Computed values

Y$_{2}$B (space group R-3m) by PET-OMat-S (machine-learned potential) => lowest q = 0 optical phonon frequency ν$_{opt}$ (minus sign if imaginary) 120.5 cm-1
arsenic(III) selenide (space group P-3m1), +2.4% biaxial strain in the (0001) plane, other dimensions held by optB86b-vdW => lowest q = 0 optical phonon frequency ν$_{opt}$ (minus sign if imaginary) 41.09 cm-1
AgGaTe2 (space group R3m), on the lattice of AgInTe2 by HSE06 => lowest q = 0 optical phonon frequency ν$_{opt}$ (minus sign if imaginary) 37.10 cm-1
Pb$_{3}$HgTe$_{4}$ (space group C2/m) by PET-OMAD-S (machine-learned potential) => lowest q = 0 optical phonon frequency ν$_{opt}$ (minus sign if imaginary) 27.74 cm-1
Hg$_{3}$ZnSeTe$_{3}$ (space group Pm) by PBEsol => lowest q = 0 optical phonon frequency ν$_{opt}$ (minus sign if imaginary) 14.99 cm-1
Y$_{2}$Pd$_{6}$Al (space group C2/m) by MACE-MPA-0 (machine-learned potential) => lowest q = 0 optical phonon frequency ν$_{opt}$ (minus sign if imaginary) 45.60 cm-1
V$_{2}$Mn (space group I4/mmm) by PET-OMat-S (machine-learned potential) => lowest q = 0 optical phonon frequency ν$_{opt}$ (minus sign if imaginary) 225.7 cm-1
Sn5GeSi4C2 (space group Cm), +2% biaxial strain in the (001) plane by PBEsol => lowest q = 0 optical phonon frequency ν$_{opt}$ (minus sign if imaginary) 55.38 cm-1
Ta2WGe6 (space group C222) by PBEsol => lowest q = 0 optical phonon frequency ν$_{opt}$ (minus sign if imaginary) 91.35 cm-1, EPC constant λ 0.330, electronic mean free path ℓ at 300 K 7.304 nm
NbPt2 (space group Immm), +2% uniaxial strain along [010] by r²SCAN => lowest q = 0 optical phonon frequency ν$_{opt}$ (minus sign if imaginary) 99.95 cm-1
Mg4Mn4Si3Ge (space group I4mm), +1.5% uniaxial strain along [110] by r²SCAN (remark: not the ground state; doubtful: the cells may be in different spin or electronic states, so their differences needn't come from the stated change) => lowest q = 0 optical phonon frequency ν$_{opt}$ (minus sign if imaginary) 125.2 cm-1
Li$_{2}$BaZrO$_{4}$ (space group I-42m) by r²SCAN => lowest q = 0 optical phonon frequency ν$_{opt}$ (minus sign if imaginary) 140.3 cm-1
ZrTi2Ag (space group P4/mmm) by EAM (force field) => lowest q = 0 optical phonon frequency ν$_{opt}$ (minus sign if imaginary) 103.1 cm-1
ordered Cd$_{0.6}$Hg$_{0.4}$Se (space group R3m), +0.5% biaxial strain in the (10-10) plane by Stillinger-Weber (force field) => lowest q = 0 optical phonon frequency ν$_{opt}$ (minus sign if imaginary) 31.34 cm-1
NaK$_{2}$Br$_{3}$ (space group I4/mmm), on the lattice of NaK2Cl3 by r²SCAN => lowest q = 0 optical phonon frequency ν$_{opt}$ (minus sign if imaginary) 31.28 cm-1, mean clamped-ion dielectric constant 2.707, long-wavelength refractive index n$_{∞}$ averaged over polarisation directions 1.645, extraordinary minus ordinary refractive index -0.003
Ti$_{3}$CN$_{2}$ (space group Cm) by PBEsol => lowest q = 0 optical phonon frequency ν$_{opt}$ (minus sign if imaginary) 163.5 cm-1
Zr$_{2}$SnPtSe$_{8}$ (space group P3m1) by rVV10 => lowest q = 0 optical phonon frequency ν$_{opt}$ (minus sign if imaginary) 16.76 cm-1
KZC (space group I4/mmm) by r²SCAN => lowest q = 0 optical phonon frequency ν$_{opt}$ (minus sign if imaginary) 64.74 cm-1
CoAl$_{2}$ (space group Cmcm) by PET-OMat-S (machine-learned potential) => lowest q = 0 optical phonon frequency ν$_{opt}$ (minus sign if imaginary) 144.7 cm-1
Mo$_{2}$W$_{5}$ (space group R-3m), on the lattice of Ta2W5 by PET-OMAD-S (machine-learned potential) => lowest q = 0 optical phonon frequency ν$_{opt}$ (minus sign if imaginary) 123.1 cm-1
LaRhGa3 (space group I4mm), on the lattice of LaRhSi3 by PBEsol => lowest q = 0 optical phonon frequency ν$_{opt}$ (minus sign if imaginary) 57.79 cm-1
SrCaAu$_{2}$Sn$_{2}$ (space group P-3m1) by PBEsol => lowest q = 0 optical phonon frequency ν$_{opt}$ (minus sign if imaginary) 35.27 cm-1, ab-plane electron-phonon resistivity at 300 K 22.95 uOhm cm, c-axis ρ$_{e}$-ph at 300 K 33.87 uOhm cm, EPC constant λ 0.315, electronic mean free path ℓ at 300 K 10.50 nm
NiAs-type NbS (space group P63/mmc), -1.5% biaxial strain in the (10-10) plane by LDA => lowest q = 0 optical phonon frequency ν$_{opt}$ (minus sign if imaginary) 156.5 cm-1
NiAs-type barium monoxide (space group P6$_{3}$/mmc), -2% biaxial strain in the (11-20) plane by HSE06 => lowest q = 0 optical phonon frequency ν$_{opt}$ (minus sign if imaginary) 81.65 cm-1